Calculated properties

[r²SCAN+rVV10] SnNa2O2 (space group P2_1/c, monoclinic): volume of the unit cell = 320.4 Å³, number of formula units Z = 4
[PET-MAD-S 1.6 (machine-learned potential)] ZnPdLa2 (space group P2_1/m, monoclinic) (remark: doubtful: it relaxed to a cell whose proportions differ from the given one's by over 8%): conventional cell volume = 210.5 Å³, number of formula units Z = 2